Cs2NaTiOF5 (I4mm) by r2SCAN shifted to the HSE06 gap → refractive index at long wavelengths 1.60, electronic permittivity 2.55, refractive index at 589 nm 1.61, birefringence at long wavelengths 0.112, birefringence at 589 nm 0.122, Abbe number 56
Cs2NiFeS4 (Fddd) by r2SCAN+rVV10 shifted to the HSE06 gap → refractive index at long wavelengths 2.49, electronic permittivity 6.21, refractive index at 589 nm 2.53, birefringence at long wavelengths 0.713, birefringence at 589 nm 0.397, onset of direct absorption at 1 per μm 1.65 eV
CsNa2NpO5 (Immm) by r2SCAN shifted to the HSE06 gap → refractive index at long wavelengths 1.90, electronic permittivity 3.62, refractive index at 589 nm 1.96, birefringence at long wavelengths 0.051, birefringence at 589 nm 0.032, Abbe number 19
AgCoPdO4 (Imma) by r2SCAN+U shifted to the HSE06 gap → refractive index at long wavelengths 3.12, electronic permittivity 9.73, refractive index at 589 nm 4.17, birefringence at long wavelengths 0.201, birefringence at 589 nm 0.622, onset of direct absorption at 1 per μm 1.75 eV
Li8N2Te (I4_1md) by r2SCAN shifted to the HSE06 gap → refractive index at long wavelengths 2.30, electronic permittivity 5.27, refractive index at 589 nm 2.44, birefringence at long wavelengths 0.001, birefringence at 589 nm 0.005, Abbe number 12
LiSr2Be(B2O5)(BO3) (P2_1/c) by r2SCAN shifted to the HSE06 gap → refractive index at long wavelengths 1.62, electronic permittivity 2.64, refractive index at 589 nm 1.64, birefringence at long wavelengths 0.035, birefringence at 589 nm 0.037, Abbe number 72
lizardite-1T (Mg3Si2O5(OH)4) by r2SCAN+rVV10 shifted to the HSE06 gap → refractive index at long wavelengths 1.54, electronic permittivity 2.38, refractive index at 589 nm 1.55, birefringence at long wavelengths 0.029, birefringence at 589 nm 0.029, Abbe number 82 [experimental value: size of the birefringence = 0.008 (lizardite, at 589 nm); Mg3Si2O5(OH)4 (antigorite): refractive index = 1.56 (at 589 nm)]
RbMgUTe3 (P21/m) by r2SCAN+rVV10 shifted to the HSE06 gap → refractive index at long wavelengths 2.54, electronic permittivity 6.47, refractive index at 589 nm 2.22, birefringence at long wavelengths 0.463, birefringence at 589 nm 0.271, onset of direct absorption at 1 per μm 0.92 eV
K2CaVF6 (Fm-3m) by r2SCAN+U shifted to the HSE06 gap → refractive index at long wavelengths 1.46, electronic permittivity 2.12, refractive index at 589 nm 1.47, Abbe number 75, onset of direct absorption at 1 per μm 5.50 eV, calculated onset above band gap 2.46 eV
K3BN2 (R-3c) by r2SCAN shifted to the HSE06 gap → refractive index at long wavelengths 1.79, electronic permittivity 3.19, refractive index at 589 nm 1.84, birefringence at long wavelengths 0.168, birefringence at 589 nm 0.185, Abbe number 21
Li7N2H (R-3m) by r2SCAN shifted to the HSE06 gap → refractive index at long wavelengths 2.10, electronic permittivity 4.40, refractive index at 589 nm 2.32, birefringence at long wavelengths 0.082, birefringence at 589 nm 0.027, onset of direct absorption at 1 per μm 2.44 eV
SrCd(OH)2Cl2 (P3m1) by r2SCAN+rVV10 shifted to the HSE06 gap → refractive index at long wavelengths 1.75, electronic permittivity 3.05, refractive index at 589 nm 1.77, birefringence at long wavelengths 0.014, birefringence at 589 nm 0.018, Abbe number 42
K2Se3 (Cmc21) by r2SCAN+rVV10 shifted to the HSE06 gap → refractive index at long wavelengths 2.41, electronic permittivity 5.80, refractive index at 589 nm 2.75, birefringence at long wavelengths 0.803, birefringence at 589 nm 1.283, onset of direct absorption at 1 per μm 1.63 eV
AgCu2ThCl8 (P-1) by r2SCAN+rVV10 shifted to the HSE06 gap → refractive index at long wavelengths 2.16, electronic permittivity 4.69, refractive index at 589 nm 1.83, birefringence at long wavelengths 0.421, birefringence at 589 nm 0.170, onset of direct absorption at 1 per μm 0.98 eV
SrY2PdO6 (P21/c) by r2SCAN shifted to the HSE06 gap → refractive index at long wavelengths 2.16, electronic permittivity 4.68, refractive index at 589 nm 2.25, birefringence at long wavelengths 0.013, birefringence at 589 nm 0.014, Abbe number 17
Y4N2Te3 (P21/c) by r2SCAN+rVV10 shifted to the HSE06 gap → refractive index at long wavelengths 2.70, electronic permittivity 7.30, refractive index at 589 nm 2.97, birefringence at long wavelengths 0.130, birefringence at 589 nm 0.207, onset of direct absorption at 1 per μm 2.65 eV